Calculated properties

Within r²SCAN, GaZnCuSrSe2S2 (space group P31) is found to have a unit-cell volume of 548.6 Å³, a number of atoms in the cell of 24 and a volume per atom of 22.86 Å³.

HfBaTe2 (space group Pmmn) was studied in r²SCAN, where its unit-cell volume equals 1137 Å³ and its number of atoms in the cell equals 32.

PbCsClF2 (space group P4/mbm) was studied in r2SCAN+rVV10, where its unit-cell volume equals 261.2 Å³ and its number of formula units Z equals 2.

Within Stillinger-Weber (force field), hexagonal cadmium selenide is found to have a unit-cell volume of 110.7 Å³ and a number of formula units Z of 2.

Within r²SCAN, GaNiLa2 (space group P21/m) is found to have a unit-cell volume of 200.1 Å³, a number of atoms in the cell of 8 and a volume per atom of 25.01 Å³.

Al2ScGaN4 (space group R-3m) was studied in GGA-PBEsol, where its unit-cell volume (hexagonal axes) equals 223.4 Å³ and its number of formula units Z equals 3.

Within SevenNet-l3i5 (machine-learned potential), MoW5Nb4 (space group P4/mmm) is found to have a unit-cell volume of 168.5 Å³ and a number of formula units Z of 1.

Within r²SCAN, AlIrO4 (space group Cmmm) is found to have a unit-cell volume (12 atoms) of 117.9 Å³.

Within GFN1-xTB (tight binding), Al12Sb3PAs8 (space group Cm) is found to have a unit-cell volume (48 atoms) of 1075 Å³ and a volume per atom of 22.39 Å³.

NbSbO5 (space group P4/nmm) was studied in r²SCAN, where its unit-cell volume (Z = 2) equals 198.6 Å³.

In3PSb2 (space group Imm2) was studied in SevenNet-0 (machine-learned potential), where its unit-cell volume (Z = 2) equals 395.9 Å³.

Pd7YAs2 (space group I4/mmm) was studied in r²SCAN, where its unit-cell volume (Z = 2) equals 339.0 Å³ and its volume per atom equals 16.95 Å³.

InCu3O2 (space group P2) was studied in GGA-PBE, where its unit-cell volume (Z = 2) equals 193.9 Å³.

Within r2SCAN+rVV10, CuCoMnSe3 (space group P21/m) is found to have a unit-cell volume (12 atoms) of 238.7 Å³.

TaNaSO2 (space group P4/mmm) was studied in GGA-PBE, where its unit-cell volume equals 77.00 Å³ and its number of atoms in the cell equals 5.

CaGeTe2 (space group Fd-3m) was studied in LDA, where its unit-cell volume (64 atoms) equals 1785 Å³.